Simulation summary

Calculations on Rb<sub>4</sub>Mg<sub>3</sub>H<sub>10</sub> (rubidium magnesium hydride) in Cmce with r2SCAN yield a static dielectric constant ε<sub>0</sub> of 8.